Simulation summary

r2SCAN with HSE06 band edges run on monoclinic Y4Al2O9 (P2_1/c), Mg_Al defect, site 4e at 0.35 0.68 0.89, in the growth that favours it most finished: formation energy with Fermi level at valence band top (charge +1) = 1.25 eV, formation energy with Fermi level at valence band top (charge 0) = 1.93 eV, formation energy with Fermi level at valence band top (charge -1) = 3.45 eV
r2SCAN with HSE06 band edges run on tetragonal CuHg2BS4 (I-4), Be_B defect, in the growth that favours it most (remark: further charges may be stable) finished: formation energy with Fermi level at valence band top (charge +1) = 1.00 eV, formation energy with Fermi level at valence band top (charge -1) = 1.11 eV
r2SCAN+rVV10 with HSE06 band edges run on cubic Rb2PtCl6 (Fm-3m), Cl_i defect, in the growth that favours it most finished: formation energy with Fermi level at valence band top (charge +1) = 0.92 eV, formation energy with Fermi level at valence band top (charge 0) = 2.86 eV, formation energy with Fermi level at valence band top (charge -1) = 4.19 eV
r2SCAN+rVV10 with HSE06 band edges run on orthorhombic BaSc2Te4 (Pnma), V_Te defect, site 4c at 0.38 0.25 0.53, in the growth that favours it most (remark: further charges may be stable) finished: formation energy with Fermi level at valence band top (charge +2) = 0.03 eV, formation energy with Fermi level at valence band top (charge +1) = 0.98 eV, formation energy with Fermi level at valence band top (charge 0) = 2.00 eV
r2SCAN+rVV10 with HSE06 band edges run on monoclinic InAl2Sb3 (Cc), Sb_Al defect, site 4a at 0.0 0.42 1.0, in the growth that favours it most finished: formation energy with Fermi level at valence band top (charge +2) = 0.38 eV, formation energy with Fermi level at valence band top (charge +1) = 0.88 eV, formation energy with Fermi level at valence band top (charge 0) = 1.77 eV, formation energy with Fermi level at valence band top (charge -1) = 3.18 eV, formation energy with Fermi level at valence band top (charge -2) = 4.75 eV, formation energy with Fermi level at valence band top (charge -3) = 6.60 eV
r2SCAN with HSE06 band edges run on monoclinic Cu2GeSe3 (Cc), V_Se defect, site 4a at 0.39 0.42 0.13, in the growth that favours it most (remark: further charges may be stable) finished: formation energy with Fermi level at valence band top (charge 0) = 1.31 eV
r2SCAN with HSE06 band edges run on rock-salt MgO, Cu_Mg defect, in the growth that favours it most finished: formation energy with Fermi level at valence band top (charge +3) = -0.95 eV, formation energy with Fermi level at valence band top (charge +2) = -1.31 eV, formation energy with Fermi level at valence band top (charge +1) = -1.26 eV, formation energy with Fermi level at valence band top (charge 0) = 0.66 eV, formation energy with Fermi level at valence band top (charge -1) = 4.53 eV
r2SCAN with HSE06 band edges run on hexagonal Li3P (P6_3/mmc), V_Li defect, site 4f at 1/3 2/3 0.58, in the growth that favours it most finished: formation energy with Fermi level at valence band top (charge 0) = 1.20 eV, formation energy with Fermi level at valence band top (charge -1) = 1.33 eV
r2SCAN with HSE06 band edges run on orthorhombic Ba2Nb2O7 (Cmc2_1), N_O defect, site 4a at 0 0.15 0.98, in the growth that favours it most finished: formation energy with Fermi level at valence band top (charge 0) = 2.50 eV, formation energy with Fermi level at valence band top (charge -1) = 4.41 eV
r2SCAN with HSE06 band edges run on tetragonal ErBi2O4Cl (P4/mmm), F_O defect, in the growth that favours it most finished: formation energy with Fermi level at valence band top (charge +1) = -1.83 eV, formation energy with Fermi level at valence band top (charge 0) = 0.61 eV
r2SCAN with HSE06 band edges run on tetragonal MgZrN2 (I4_1/amd), N_i defect, in the growth that favours it most (remark: further charges may be stable) finished: formation energy with Fermi level at valence band top (charge +3) = 2.36 eV, formation energy with Fermi level at valence band top (charge +2) = 2.75 eV, formation energy with Fermi level at valence band top (charge +1) = 3.40 eV, formation energy with Fermi level at valence band top (charge 0) = 4.21 eV, formation energy with Fermi level at valence band top (charge -1) = 5.44 eV
r2SCAN+rVV10 with HSE06 band edges run on monoclinic Na3SiSe4 (P2_1/c), Cl_Se defect, site 4e at 0.34 0.23 0.44, in the growth that favours it most (remark: further charges may be stable) finished: formation energy with Fermi level at valence band top (charge +1) = 0.13 eV
r2SCAN+rVV10 with HSE06 band edges run on hexagonal ordered W0.5Mo0.5TeSe (P-6m2), Nb_Mo defect, in the growth that favours it most finished: formation energy with Fermi level at valence band top (charge 0) = 0.62 eV, formation energy with Fermi level at valence band top (charge -1) = 0.87 eV
r2SCAN+rVV10 with HSE06 band edges run on CuTiPSe5 (P-1), Se vacancy, site 2i at 0.09 0.08 0.29, in the growth that favours it most (remark: further charges may be stable) finished: formation energy with Fermi level at valence band top (charge 0) = 0.72 eV
r2SCAN with HSE06 band edges run on ternary skutterudite Rh2Ge3Se3 (R-3), Cl_Se defect, site 18f at 0.02 0.19 0.33, in the growth that favours it most finished: formation energy with Fermi level at valence band top (charge +1) = 0.74 eV, formation energy with Fermi level at valence band top (charge 0) = 1.67 eV
r2SCAN with HSE06 band edges run on KBi2CuS4 (Cmc21), K on Bi's site, site 4a at 0 0.38 0.83, in the growth that favours it most (remark: further charges may be stable) finished: formation energy with Fermi level at valence band top (charge -1) = 2.20 eV, formation energy with Fermi level at valence band top (charge -2) = 2.54 eV
r2SCAN+rVV10 with HSE06 band edges run on tetragonal Sr4As2O (I4/mmm), Sr_i defect, in the growth that favours it most (remark: further charges may be stable) finished: formation energy with Fermi level at valence band top (charge +2) = -1.31 eV, formation energy with Fermi level at valence band top (charge 0) = 2.32 eV
r2SCAN with HSE06 band edges run on RbDyO2 (R-3m), N on O's site, in the growth that favours it most finished: formation energy with Fermi level at valence band top (charge +2) = 0.33 eV, formation energy with Fermi level at valence band top (charge +1) = 0.94 eV, formation energy with Fermi level at valence band top (charge 0) = 2.35 eV, formation energy with Fermi level at valence band top (charge -1) = 4.78 eV
r2SCAN+rVV10 with HSE06 band edges run on monoclinic BaB2Se4 (Cc), H_i defect, in the growth that favours it most (remark: further charges may be stable) finished: formation energy with Fermi level at valence band top (charge +1) = 0.44 eV, formation energy with Fermi level at valence band top (charge -1) = 2.47 eV
r2SCAN+rVV10 with HSE06 band edges run on tetragonal AgMg2InSe4 (I-42m), Sr_Ag defect, in the growth that favours it most finished: formation energy with Fermi level at valence band top (charge +1) = 0.14 eV, formation energy with Fermi level at valence band top (charge 0) = 2.31 eV, formation energy with Fermi level at valence band top (charge -1) = 5.12 eV
r2SCAN+rVV10 with HSE06 band edges run on monoclinic LaBi3Te6 (P2_1/m), Zr_La defect, in the growth that favours it most finished: formation energy with Fermi level at valence band top (charge +2) = 0.50 eV, formation energy with Fermi level at valence band top (charge +1) = 0.35 eV, formation energy with Fermi level at valence band top (charge 0) = 1.23 eV, formation energy with Fermi level at valence band top (charge -1) = 2.57 eV
r2SCAN with HSE06 band edges run on monoclinic Sr2GeO4 (P2_1/c), Tb_Sr defect, site 4e at 0.02 0.0 0.3, in the growth that favours it most finished: formation energy with Fermi level at valence band top (charge +1) = -2.90 eV, formation energy with Fermi level at valence band top (charge -1) = 6.31 eV
r2SCAN with HSE06 band edges run on BaAuSF (Cmme), Au on Ba's site, in the growth that favours it most (remark: further charges may be stable) finished: formation energy with Fermi level at valence band top (charge +1) = 3.03 eV, formation energy with Fermi level at valence band top (charge -1) = 2.30 eV, formation energy with Fermi level at valence band top (charge -2) = 4.32 eV, formation energy with Fermi level at valence band top (charge -3) = 6.55 eV
r2SCAN+rVV10 with HSE06 band edges run on C14H6K2O18Tb2 (P-1), C vacancy, site 2i at 0.47 0.66 0.96, in equilibrium with the phases into which the crystal would decompose (remark: further charges may be stable) finished: formation energy with Fermi level at valence band top (charge +2) = 1.31 eV, formation energy with Fermi level at valence band top (charge +1) = 0.55 eV, formation energy with Fermi level at valence band top (charge 0) = 1.54 eV
r2SCAN with HSE06 band edges run on monoclinic Y2ZnO4 (C2/m), Zn_Y defect, site 4i at 0.11 0 0.45, in the growth that favours it most finished: formation energy with Fermi level at valence band top (charge 0) = 1.96 eV, formation energy with Fermi level at valence band top (charge -1) = 3.09 eV
r2SCAN with HSE06 band edges run on hexagonal Y3CuGeSe7 (P6_3), Cu_Y defect, in the growth that favours it most finished: formation energy with Fermi level at valence band top (charge -1) = 2.52 eV, formation energy with Fermi level at valence band top (charge -2) = 3.63 eV
r2SCAN+rVV10 with HSE06 band edges run on orthorhombic SrIn2Se4 (Fddd), Mg_In defect, site 32h at 0.09 0.0 0.95, in the growth that favours it most (remark: further charges may be stable) finished: formation energy with Fermi level at valence band top (charge 0) = 1.14 eV, formation energy with Fermi level at valence band top (charge -1) = 1.65 eV
r2SCAN with HSE06 band edges run on CaFe2O4-type SrSc2O4, Mg_Sc defect, site 4c at 0.07 0.25 0.39, in the growth that favours it most finished: formation energy with Fermi level at valence band top (charge +1) = 1.18 eV, formation energy with Fermi level at valence band top (charge 0) = 1.48 eV, formation energy with Fermi level at valence band top (charge -1) = 2.41 eV
r2SCAN with HSE06 band edges run on orthorhombic Sr2PO3N (Pnma), Li_Sr defect, site 4c at 0.16 0.25 0.58, in the growth that favours it most (remark: further charges may be stable) finished: formation energy with Fermi level at valence band top (charge 0) = 2.46 eV, formation energy with Fermi level at valence band top (charge -1) = 3.74 eV
r2SCAN+rVV10 with HSE06 band edges run on CdI2-type HfS2, S_i defect, in the growth that favours it most finished: formation energy with Fermi level at valence band top (charge +2) = 1.41 eV, formation energy with Fermi level at valence band top (charge +1) = 1.47 eV, formation energy with Fermi level at valence band top (charge 0) = 1.64 eV, formation energy with Fermi level at valence band top (charge -1) = 4.34 eV, formation energy with Fermi level at valence band top (charge -2) = 5.68 eV
r2SCAN with HSE06 band edges run on rhombohedral Y3IrO6 (R-3), Mg_Y defect, in the growth that favours it most (remark: further charges may be stable) finished: formation energy with Fermi level at valence band top (charge 0) = 0.45 eV, formation energy with Fermi level at valence band top (charge -1) = 1.42 eV
r2SCAN with HSE06 band edges run on beta-Si3N4 (P63/m), interstitial Ta, in the growth that favours it most finished: formation energy with Fermi level at valence band top (charge +1) = 4.12 eV, formation energy with Fermi level at valence band top (charge 0) = 7.81 eV